Calculated properties

According to DFT-PBEsol, CrGeF6 (space group R-3) has a conventional cell volume (hexagonal axes, Z = 3) of 323.8 Å³.